monoclinic Sr2Ir3O8 in C2/m by PBEsol+DMFT at 600 K, paramagnetic => DMFT mass enhancement 1.59, DMFT Sommerfeld coefficient Cel/T per formula unit 52.2 mJ/(mol K²), equal-time local moment from DMFT 1.381 μ_B, long-lived local magnetic moment (DMFT) 0.47 μ_B, band gap of the paramagnetic state from DMFT 0.0 eV